BaPdCr₂O₈ (barium palladium chromium oxide) [P3̄] by r2SCAN meta-GGA -> energy above the convex hull 40 meV atom⁻¹, cohesive energy 4.90 eV per atom, ρ 4.42 g/cc
CuSbS₃ [R3̄] by r²SCAN and r²SCAN+rVV10 -> optical dielectric constant 11.8, lattice contribution to the permittivity ε_latt 3.88, n 3.44, birefringence Δn 1.193, below-gap reflectance 0.302, electronic polarisability 19.3 Å³ per formula unit
PdPtTi₂ intermetallic [Pm], at the lattice parameters of NiPdTi₂ by DFT (PBEsol) -> mean nearest-neighbor separation 2.606 Å, average of the 12 shortest interatomic distances from the Pt site 2.715 Å
CaY5Al3 [P63/mcm] by r2SCAN meta-GGA -> principal EFG component Vzz at the Ca site -0.17 ×10²¹ V/m², Ca quadrupolar asymmetry parameter ηQ 0.00, Ca quadrupolar coupling magnitude 0.169 MHz, highest ν_NQR(Ca) 0.036 MHz, principal EFG component Vzz at the Al site 0.69 ×10²¹ V/m², Al quadrupolar asymmetry parameter ηQ 0.24
Nb₃V₂N₆ (niobium vanadium nitride) [P6₃/mcm] by PBEsol+DMFT at 600 K with a fixed double counting, paramagnetic -> Eg (DMFT, paramagnetic) 0.0 eV, mass enhancement m*/m from DFT+DMFT 1.40, DMFT-calculated electronic heat capacity coefficient per f.u. 21.7 mJ/(mol K²), largest single-axis instantaneous local moment from dynamical mean-field theory 1.72 μ_B, max. long-lived local moment mz (DMFT, PM phase) 0.38 μ_B
Co [Fm-3m] by r2SCAN meta-GGA -> αV/3 at 300 K 8.5 10⁻⁶/K, average linear CTE (300–1000 K) 9.0 10⁻⁶/K, fully quasi-harmonic thermal expansion coefficient at 300 K 8.9 10⁻⁶/K, electronic thermal expansion coefficient αel -0.1 10⁻⁶/K, mode-averaged Grüneisen parameter ⟨γ⟩ at T = 300 K 1.47, (∂P/∂T)_V at 300 K 5.2 MPa/K [measured: linear thermal expansion coefficient = 12.3 10⁻⁶/K (β (fcc), polycrystal, 293 K, β-phase retained at room temperature); Co (P63/mmc): Grüneisen parameter = 1.87 (derived from expansion, compressibility and heat capacity)]
BaCaMgAs₂ (barium calcium magnesium arsenide) [Cmc2₁] by r²SCAN+rVV10 -> average phonon frequency of the Ba atoms 81 cm^-1, average phonon frequency of the Ca atoms 175 cm^-1, average phonon frequency of the Mg atoms 239 cm^-1, average phonon frequency of the As atoms 135 cm^-1
Sr₂Cu₂GaAlO₇ [Ima2] by r2SCAN meta-GGA -> volume per atom 12.3 Å^3/atom
Y₅Ti₃N₈ (yttrium titanium nitride) [R3̄m], +1.6% strain applied along the [11̄00] axis by N12 -> volume per atom 12.2 Å^3/atom
Ba₂LaFeO₆ (barium lanthanum iron oxide) [Fm3̄m], T = 300 K by r²SCAN+U -> wavenumber below which modes carry 50% of the heat in a polycrystal with 100 nm grains 114 cm^-1, wavenumber below which modes carry 90% of the heat in a polycrystal with 100 nm grains 373 cm^-1
LaPtAuIn₂ intermetallic [P4/nmm] by r2SCAN meta-GGA -> unscreened Drude plasma energy 4.53 eV, minimum Drude plasma frequency over polarization directions 2.92 eV, position of the lowest plasmon resonance 10.90 eV, −ε1/ε2 at 633 nm 0.39, opaque-surface solar absorptance α_sol 38 %, VLT (10 nm film) 36 %
C₁₄H₈ClCuN₅O₄ [Cc] by r²SCAN+rVV10 -> magnetization M 0.03 Bohr magnetons per atom
La₃Si₄ (lanthanum silicide) [Cmcm] by r2SCAN meta-GGA -> ε1 at 633 nm 3.3, ε″(633 nm) 23
BaAlCuS3 [Cmcm] by r2SCAN meta-GGA -> ρ 4.461 g/cc, mean nearest-neighbor separation 2.454 Å, lattice constant a 3.765 Å, b-axis length 13.24 Å, c-axis length 9.681 Å, average of the 6 shortest interatomic distances from the Al site 2.513 Å
InSb₅Se₄Te₅ [Cm], two-dimensional structure, 2-layer slab by DFT-LDA (remark: doubtful) -> VBM depth below vacuum 4.83 eV
ScGaTeO₆ [P3̄1c] by r2SCAN meta-GGA -> average QTAIM charge of Sc 2.21 e, average QTAIM charge of Ga 2.02 e, average QTAIM charge of Te 3.46 e, average QTAIM charge of O -1.28 e